First-principles data

In experiments on Mn3N2 (I4/mmm), the heat capacity is 29.1 cal/(mol K) (293 K). With r²SCAN, we obtain for eta-Mn3N2 [I4/mmm] a heat capacity at constant volume (50 K) of 12.5 J/(mol K), a heat capacity at constant volume (100 K) of 43.5 J/(mol K), a heat capacity at constant volume (200 K) of 83.5 J/(mol K), a heat capacity at constant volume (298 K) of 101.5 J/(mol K), a heat capacity at constant volume (600 K) of 118.0 J/(mol K) and a heat capacity at constant volume (1000 K) of 122.0 J/(mol K).